HgILiS (No. 51) by r²SCAN+rVV10 → shortest Hg–S bond length 2.38 Å, shortest Li–S bond length 2.47 Å, shortest Li–I bond length 2.74 Å
FeI3Cl4 (Imm2) by r²SCAN+U+rVV10 shifted to the HSE06 gap → n(0) 2.10, ion-clamped dielectric constant 4.42, n at 589 nm 2.36, zero-frequency electronic birefringence Δn(0) 0.516, optical birefringence at 589 nm 0.752, direct optical absorption onset E<sub>onset</sub> at 1 μm⁻¹ 2.44 eV
C<sub>3</sub>NZr<sub>4</sub> (No. 166), (01-18)-oriented surface by DFT-r2SCAN (remark: on (01−18), O next to Zr, H to C and Zr) → E<sub>a</sub>(H<sub>2</sub>O* dissociation, r2SCAN) 0.23 eV, r2SCAN transition-state energy for H<sub>2</sub>O dissociation -0.53 eV
SbSc<sub>4</sub>Si (No. 11) by DFT-r2SCAN → interstitial electron count per f.u. 0.30
Ca3TaN3 (Cmcm) by DFT-r2SCAN → K/G 1.79, P-wave velocity V<sub>P</sub> 5.67 km/s, transverse elastic wave velocity v<sub>t</sub> 3.21 km/s, mean sound velocity v<sub>m</sub> 3.57 km/s, θ<sub>Debye</sub> 413 K, minimal lattice thermal conductivity (k<sub>min</sub>) 1.0 W/m-K
intermetallic BaIrIn<sub>4</sub> (No. 51) by r²SCAN with spin–orbit coupling (remark: The undoped crystal's own electrons and holes change the coefficient by 10 μV/K or more up to 10²⁰ per cm³ at 300 K, up to 10²¹ at 600 K and up to 10²¹ at 900 K, and the second set's often at heavier doping and lower temperature too. Those values hang on the overlap, and on giving electrons and holes the same relaxation time. HSE06 gives these bands no gap) → 300 K conductivity-to-relaxation-time ratio (undoped) 200 ×10¹⁸ per Ω m s, 600 K conductivity-to-relaxation-time ratio (undoped) 190 ×10¹⁸ per Ω m s, 900 K conductivity-to-relaxation-time ratio (undoped) 190 ×10¹⁸ per Ω m s
FeSi2 (Fm-3m) by DFT-r2SCAN → stiffness coefficient c<sub>11</sub> 179 GPa, stiffness coefficient c<sub>12</sub> 135 GPa, stiffness coefficient c<sub>44</sub> 51.4 GPa
ClH<sub>2</sub>O<sub>6</sub>RbSe<sub>2</sub>Zn (No. 13), 300 K by DFT-r2SCAN → median heat-carrier speed in the most thermally conductive direction 1.5 km/s, median τ<sub>ph</sub> (heat carriers, highest-κ direction) 5.2 ps
magnesium arsenide MgAs<sub>2</sub> (No. 98), Sn<sub>As</sub> by r²SCAN with HSE06 band edges → number of unpaired electrons per defect of charge +3 0.00, number of unpaired electrons per defect of charge +1 0.00, number of unpaired electrons per defect of charge 0 1, number of unpaired electrons per defect of charge -1 0.00
intermetallic Sc<sub>3</sub>Ni<sub>2</sub>Zn<sub>4</sub> (No. 12) by DFT-r2SCAN → volume-normalised absorption cross-section of a small spherical particle in water over 400–700 nm 19 μm²/μm³, volume-normalised absorption cross-section of a small spherical particle in water over 700–1350 nm 4.8 μm²/μm³
As<sub>2</sub>In<sub>3</sub>P (No. 44), (100)-oriented surface, t<sub>film</sub> = 4.3 Å by PET-MAD-S 1.6 (machine-learned potential) → surface energy per unit area 0.52 J/m^2
KLi3Np2S6 (C2/m) by DFT-r2SCAN → average net Bader charge per K atom 0.81 e, average net Bader charge per Li atom 0.90 e, average net Bader charge per Np atom 2.03 e, average net Bader charge per S atom -1.26 e
silver indium fluoride Ag<sub>2</sub>InF<sub>5</sub> (No. 63) by DFT-r2SCAN → crystal density 5.11 g/cm³
cubic sodium bismuthide, free carriers (electrons) by HSE06 with spin–orbit coupling → maximum PF/τ at 300 K 4.6 ×10¹⁰ W/(m K² s), maximum PF/τ at 600 K 15 ×10¹⁰ W/(m K² s), maximum PF/τ at 900 K 30 ×10¹⁰ W/(m K² s)
indium niobium oxide InNb<sub>3</sub>O<sub>9</sub> (No. 4), (10-2)-oriented surface, outermost layer 2 O, subsurface 2 O and O, from the bulk band edges by DFT-r2SCAN → valence band maximum below the vacuum level 7.97 eV
intermetallic Co<sub>2</sub>CuAl<sub>2</sub> (No. 107) by rev-vdW-DF2 → DOS within ~0.4 eV of E<sub>F</sub> 0.595 states/eV per atom